Calculations on Eu2O2(CN2) (P-3m1) with r2SCAN yield a fraction of incident sunlight absorbed by an opaque specimen of 87 %, a daylight transmittance of a 10 nm film of 93 %, a width of the hyperbolic frequency range of 0.00 eV and an average interband contribution to Im(ε) in the 800–2500 nm range of 2.2.

With r2SCAN+U, we obtain for Zn3Cr3O8 (R-3m) a fraction of incident sunlight absorbed by an opaque specimen of 85 %, a daylight transmittance of a 10 nm film of 92 %, a width of the hyperbolic frequency range of 0.05 eV and an average interband contribution to Im(ε) in the 800–2500 nm range of 2.1.

Calculations on ZrPtGe (Pnma) with r2SCAN yield a fraction of incident sunlight absorbed by an opaque specimen of 47 %, a daylight transmittance of a 10 nm film of 22 %, a width of the hyperbolic frequency range of 0.00 eV and an average interband contribution to Im(ε) in the 800–2500 nm range of 27.

Calculations on Cu3GeO4 (I-42m) with r2SCAN+U yield a fraction of incident sunlight absorbed by an opaque specimen of 83 %, a daylight transmittance of a 10 nm film of 87 %, a width of the hyperbolic frequency range of 0.00 eV and an average interband contribution to Im(ε) in the 800–2500 nm range of 6.5.

Calculations on GaGeSb (P-3m1) with r2SCAN+rVV10 yield a fraction of incident sunlight absorbed by an opaque specimen of 58 %, a daylight transmittance of a 10 nm film of 28 %, a width of the hyperbolic frequency range of 0.00 eV and an average interband contribution to Im(ε) in the 800–2500 nm range of 5.4.

Calculations on ordered GeSe0.8S0.2 (C2/m) with r2SCAN yield a fraction of incident sunlight absorbed by an opaque specimen of 34 %, a daylight transmittance of a 10 nm film of 5 %, a width of the hyperbolic frequency range of 0.00 eV and an average interband contribution to Im(ε) in the 800–2500 nm range of 28.

Calculations on Ba4GeSeBr2 (P2/m) with r2SCAN+rVV10 yield a fraction of incident sunlight absorbed by an opaque specimen of 78 %, a daylight transmittance of a 10 nm film of 65 %, a width of the hyperbolic frequency range of 0.00 eV and an average interband contribution to Im(ε) in the 800–2500 nm range of 4.3.

Calculations on SrCa2ZnN (P4/mmm) with r2SCAN+rVV10 yield a fraction of incident sunlight absorbed by an opaque specimen of 61 %, a daylight transmittance of a 10 nm film of 56 %, a width of the hyperbolic frequency range of 0.00 eV and an average interband contribution to Im(ε) in the 800–2500 nm range of 20.